Computed values

When Ti5NbGa3 (P6_3/mcm) is calculated with r2SCAN, the number of 4p electrons per gallium atom in filled states is 2.6 and the occupied Ga 4p band center relative to the Fermi level is -2.43 eV. When FeIr2 (Cmcm) is calculated with r2SCAN, the number of 3d electrons per iron atom in filled states is 6.5, the occupied Fe 3d band center relative to the Fermi level is -3.52 eV, the number of 5d electrons per iridium atom in filled states is 7.9 and the occupied Ir 5d band center relative to the Fermi level is -3.65 eV.